{"compound": "Sn6NbOF15", "space_group": "Cc", "method": "HSE06 hybrid DFT", "calculated direct gap Eg^dir [eV]": 3.95, "calculated SOC-corrected band gap [eV]": 3.95, "calculated direct band gap with SOC [eV]": 3.95}
{"compound": "Ti₂W₂Co₂CuPt", "space_group": "Fmmm", "method": "HSE06 hybrid DFT", "formation energy [eV per atom]": 0.09}
{"compound": "C₂₄H₄₈N₂O₂", "space_group": "P1̄", "method": "HSE06 hybrid DFT", "calculated direct gap Eg^dir [eV]": 6.01, "calculated SOC-corrected band gap [eV]": 5.99}
{"compound": "La₃ZnGa₃Ge₂", "space_group": "P6̄2m", "method": "r2SCAN meta-GGA", "zz component of the La electric-field-gradient tensor in its principal axis system [×10²¹ V/m²]": 8.01, "ηQ(La)": 0.33, "unsigned quadrupole coupling constant (QCC) of La [MHz]": 39.9, "position of the highest-frequency peak in the lanthanum NQR spectrum [MHz]": 8.46, "zz component of the Zn electric-field-gradient tensor in its principal axis system [×10²¹ V/m²]": -1.99, "ηQ(Zn)": 0.00}